In₂Pt₉Cr in P4/mmm by DFT-r2SCAN => Cr-projected spin moment magnitude from a calculation with spin-orbit coupling 2.99 Bohr magnetons
Ti₃MgS₆ in P3̄m1 by r2SCAN+rVV10 => R at λ = 450 nm 29 %, R at λ = 550 nm 29 %, R at λ = 633 nm 30 %, R at λ = 650 nm 29 %
Mg3SnS4 in P4/mmm, +5.4% shear strain between [100] and [001] by r2SCAN+SOC => computed band gap 0.00 eV
Cu₂AgPS₄ in Pmn2₁ by DFT-HSE06 (remark: doubtful: differences from other cells or methods may come from unequal k-meshes, smearings or other settings) => computed maximum gap around the Fermi energy 2.492 eV
PuBaN₂ in P6₃/mmc by DFT-r2SCAN => Ba-5d N(EF) per eV per Ba atom 0.020, Pu-6d N(EF) per eV per Pu atom 0.012, Pu-5f N(EF) per eV per Pu atom 0.067, N-2p N(EF) per eV per N atom 0.010
SnNi₈ in I4/mmm by DFT-r2SCAN => ρλ figure of merit along the worst transport axis 8.36 ×10⁻¹⁶ Ω m², spin polarisation of the current 47 %
V₃Ag₂S₆Te in P6̄2m, Cu-on-Ag substitution, substitution level 1/6 by DFT-r2SCAN => energy of substitution 0.45 eV
Pb₃SiGe₄ in Amm2 by DFT-PBEsol (remark: without LO-TO splitting) => maximum zone-center phonon frequency (no LO-TO splitting) 300 1/cm
Fe2B7 in Pbam, neutral B vacancy, site 4h at 0.05 0.87 0.5, B-rich by DFT-r2SCAN => E_f (unrelaxed) 1.52 eV, change in net magnetisation 0.3 Bohr magnetons
RbBrCl₂ in R3̄m by DFT-HSE06 => elastic tensor component C13 5.19 GPa, elastic tensor component C33 27.10 GPa, elastic tensor component C44 4.73 GPa, Poisson's ratio (Hill) 0.341, polycrystalline longitudinal elastic wave velocity vl 2.251 km/s, speed of sound (shear waves, polycrystal) 1.106 km/s
Mo3Al2C in P4132, Zr substituting for Mo, 1 in 12 by WC => D(E) averaged from about 0.4 eV below to about 0.4 eV above EF 0.602 states/eV per atom
G-phase Fe₁₆Ta₆Si₇ by DFT-r2SCAN => density of states at the Fermi level 0.55 per eV per atom
Ag₄Te in I4/m by DFT-r2SCAN => ρλ figure of merit along the worst transport axis 49.1 ×10⁻¹⁶ Ω m²
La₂SrSe₃ in Immm by r2SCAN+rVV10 => wavelength of the dip in reflectivity 450 nm, reflectance at the dip 7 %
Mo₄WNb in Cmm2 by DFT-PBEsol => volume per atom 15.7 A^3/atom
Ge/GaP on In0.25Ga0.75P(110) by HSE06 with spin–orbit coupling (remark: this method failed a lab check: barrier for electrons) => conduction band offset (second layer relative to the first layer) 0.413 eV [lab value: the interface of Ge with GaP: conduction band offset 0.77 eV (in size, (110) face, amorphous Ge on GaP(110), photoemission)]
LaNi2In5 in Immm by DFT-r2SCAN => average QTAIM atomic volume of La 25.3 Å3, average QTAIM atomic volume of Ni 17.1 Å3, average QTAIM atomic volume of In 22.5 Å3
K₂SiAs₂ in Ibam by DFT-HSE06 => formation energy -0.53 eV per atom
Pt₃Mo in I4/mmm by DFT-PBEsol => volume per atom 14.9 A^3/atom
Ni₄PdCoPt₂Si₄ in Amm2, (001) in-plane biaxial strain of -1% by DFT-PBEsol => volume per atom 12.0 A^3/atom
C₈H₈HoNO₉ in P1̄ by r2SCAN+rVV10 => shear modulus 11.8 GPa, modulus of elasticity in tension 31.7 GPa, Poisson's ratio (μ) 0.35, crystal density 2.65 g/cm^3, inverse volume compressibility 31.7 GPa, universal anisotropy index A^U 7.2
LaRh2O5 in Pnma by DFT-r2SCAN => La-5d N(EF) per eV per La atom 0.038, La-4f N(EF) per eV per La atom 0.014, Rh-4d N(EF) per eV per Rh atom 0.60, O-2p N(EF) per eV per O atom 0.17
BeCd2ZnAs8 in C222 by r2SCAN+rVV10 => formation energy -0.10 eV per atom
sodium perruthenate (NaRuO₄) in I4₁/a, double counting: following, bands: r2scan, kelvin: 600, wavelength: 633 by r2SCAN+DMFT at 600 K with no U on the anions, paramagnetic, from the conductivity under 0.5 eV => DMFT plasma frequency from the optical conductivity below 0.5 eV 1.76 eV